DFT results

orthorhombic B2MgNi2O6 (Pnnm) | PBE+U | unit-cell volume (22 atoms) 206.6 Å³
orthorhombic SbTe4V (Pmn2_1) | PET-OMAD-S (machine-learned potential) | unit-cell volume 322.6 Å³ | number of formula units Z 2